With r2SCAN, we obtain for La2IrO6 (P212121) a net moment of 0.00 μB/formula unit.

Calculations on CrB-type GaLa (Cmcm, #63) with r2SCAN yield a net moment of 0.09 μB/formula unit.

With r²SCAN+U, we obtain for WInFeO$_{6}$ (P312, #149) a net moment of 0.00 μB/formula unit.

With RPBE, we obtain for Li4CuCoO4 (P2/m) a net moment of 0.28 μB/formula unit.

With r2SCAN, we obtain for AlBe$_{4}$Co (F-43m, #216) a net moment of 0.00 μB/formula unit.

With optB86b-vdW, we obtain for In$_{2}$Au$_{3}$Ti (P4/mmm, #123) (remark: another spin order may be lower) a net moment of 0.86 μB/formula unit.

With LDA, we obtain for manganese sulfide (MnS) (P6$_{3}$/mmc, #194) a net moment of 0.00 μB/formula unit.

With r²SCAN+rVV10, we obtain for CrHfO5 (R-3m) a net moment of 0.00 μB/formula unit.

With rSCAN, we obtain for ReWS$_{4}$ (P-6m2, #187) (remark: another spin order may be lower) a net moment of 0.89 μB/formula unit.

Calculations on rhombohedral BiFeO3 (R3c) with PBE yield a net moment of 0.00 μB/formula unit.

Calculations on AlCoPt$_{2}$ (P4/mmm, #123) with optB86b-vdW (remark: other calculations of this phase find no net moment) yield a net moment of 1.77 μB/formula unit.

With PBE, we obtain for Ba2RuSnO6 (P4/mmm) (remark: another spin order may be lower) a net moment of 1.29 μB/formula unit.

Calculations on Sn$_{2}$CuLa$_{3}$ (Pnma, #62) with PBEsol yield a net moment of 0.00 μB/formula unit.

With r2SCAN, we obtain for Sn$_{3}$Ag$_{2}$Mg$_{3}$ (Imm2, #44) a net moment of 0.00 μB/formula unit.

With rSCAN, we obtain for IrMn$_{3}$ (Pm-3m, #221) a net moment of 12.16 μB/formula unit.

Calculations on Co5Ir4 (I4/mmm) with r2SCAN yield a net moment of 11.90 μB/formula unit.

Calculations on Y2Si3O3N4 (P21) with r2SCAN yield a net moment of 0.00 μB/formula unit.

With TM, we obtain for AlMnRuZr (F-43m, #216) (remark: another spin order may be lower) a net moment of 2.00 μB/formula unit.

With r2SCAN, we obtain for perovskite YGaO3 (Pnma) a net moment of 0.00 μB/formula unit.

With r2SCAN, we obtain for Sc2TiMn3Si3 (Amm2) (remark: the magnetic order is undecided) a net moment of 0.00 μB/formula unit.

With r2SCAN, we obtain for Zr$_{3}$Pb$_{2}$S$_{8}$ (C2/m, #12) a net moment of 0.00 μB/formula unit.

Calculations on NbSc$_{2}$N$_{3}$ (P-3m1, #164) with r2SCAN yield a net moment of 0.00 μB/formula unit.

With r²SCAN+rVV10, we obtain for Ti$_{4}$LiK$_{3}$O$_{10}$ (Cm, #8) a net moment of 0.00 μB/formula unit.

Calculations on MgLa$_{2}$H$_{4}$O$_{2}$ (I4/mmm, #139) with r2SCAN yield a net moment of 0.00 μB/formula unit.